Calculated properties

face-centered cubic Ac (111)/monoclinic V2O5 (001) stack; r²SCAN+rVV10 (remark: this method failed a lab check: work of separation); work of separation 5.03 J/m²
Ca2Pd2Ag (Immm), (011) surface, ending in half a plane of Ag over Pd; r²SCAN; outer atoms move out from slab middle (Ag) -0.20 Å
orthorhombic MgSn2O3 (Pnma, No. 62), fluorine on the oxygen site (FO), on the 4c site with fractional coordinates (0.04, 0.25, 0.27); r²SCAN with HSE06 band edges (remark: further charges may be stable); unpaired electrons (charge +1) 0.00; unpaired electrons (charge 0) 1
type-I clathrate Ba4Cu3Ge20; r²SCAN; nearest neighbours (Cu–Ge) 2.41 Å; nearest neighbours (Ge–Ge) 2.47 Å; nearest neighbours (Ba–Ge) 3.39 Å
tetragonal Ni2AgIn (P4/mmm, No. 123); HSE; lowest optical phonon at the zone centre (negative if imaginary) 96.92 cm⁻¹
InNbS2 (P-6m2); r²SCAN; volume 20.8 Å³ per atom
monoclinic Os2NBr8 (C2/m, No. 12); HSE; computed band gap 0.79 eV
bixbyite indium(III) oxide, carbon-tin pair (CO–SnIn); HSE (remark: C_O–Sn_In(+5) may not be converged); transition level above valence band (+5/+2) 2.18 eV; transition level below conduction band (+5/+2) 0.43 eV
C8H11N3O4 (P21); r²SCAN+rVV10 shifted to the HSE06 gap; refractive index at 589 nm (at 25° from a) 1.72; refractive index at 589 nm (along b) 1.81; refractive index at 589 nm (at 12° from c) 1.89
rhombohedral carbon dioxide (CO2) (R-3c, No. 167), (11-23) face; r²SCAN; surface energy 0.05 J/m²
non-crystalline Zr0.65Ba0.19Ti0.16O1.81; r²SCAN+rVV10 (remark: a learned potential made the glass); density 5.196 g/cm³; Young's modulus 102.970 GPa; mean coordination of the cations 6.599; mean bond length 2.266 Å; formation energy -3.565 eV/atom
monoclinic Zn3TeS2 (Cc, No. 9); r²SCAN; electron Frohlich coupling 0.422; electron polaron binding 15 meV; electron polaron mass 0.18 m_e; hole Frohlich coupling 0.860; hole polaron binding 32 meV; mean longitudinal polar phonon 36 meV
rhombohedral SrPtCuZn (R3m, No. 160); r²SCAN; energy of formation -0.54 eV per atom
tetragonal ZrCu6Si2 (P4/mmm, No. 123); r²SCAN; shear modulus 55.7 GPa; Young's modulus 149 GPa; Poisson ratio 0.34; density 7.48 g/cm³; hydrostatic bulk modulus 156 GPa; universal anisotropy index 2.1
monoclinic K2TlF3 (C2/m, No. 12); r²SCAN; mean electron mass 0.95 electron masses
BiGaO3 (R3c); r²SCAN; powder d 8.30 pm/V; largest d with pump and harmonic polarised alike 11.3 pm/V; Miller ratio 0.090 pm/V
triclinic FeVMoO7 (P-1, No. 2); r²SCAN+U shifted to the HSE06 gap; refractive index at 589 nm (at 19° from c) 2.11; refractive index at 589 nm (at 25° from b) 2.19; refractive index at 589 nm (at 31° from a) 2.22
non-crystalline Si0.9Mg0.1O1.9; r²SCAN+rVV10 (remark: a learned potential made the glass); density 2.35 g/cm³
trigonal LiMn3S4F2 (P-3m1, No. 164), uniaxial [11-20] strain of +2%, laterally clamped; r²SCAN+rVV10; lowest optical phonon at the zone centre (negative if imaginary) 28.55 cm⁻¹
crystalline Ti3Ag on amorphous HfSiO4 with 7 O/nm² between them; r²SCAN with HSE06 band edges (remark: a learned potential made the glass; doubtful); hole barrier 4.775 eV
tetragonal zinc orthotitanate (Zn2TiO4) (P4_322, No. 95), zinc-on-titanium antisite (ZnTi), in the growth regime where the defect forms most readily; r²SCAN with HSE06 band edges; formation energy with Fermi level at valence band top (charge -2) 5.45 eV
(31-2) monoclinic Zr4N5 surface (C2/m, No. 12), N termination above Zr4N3; r²SCAN; tensile surface stress averaged over directions 2.7 N/m
tetragonal Tl2HgSiSe4 (I-42m, No. 121); DFT-LDA; lowest optical phonon at the zone centre (negative if imaginary) 22.96 cm⁻¹
rhombohedral silver tantalate (AgTaO3) (R-3c, No. 167), chlorine on the oxygen site (ClO), chemical potential limit: equilibrium with host decomposition phases; r²SCAN with HSE06 band edges (remark: further charges may be stable); formation energy with Fermi level in mid gap 3.00 eV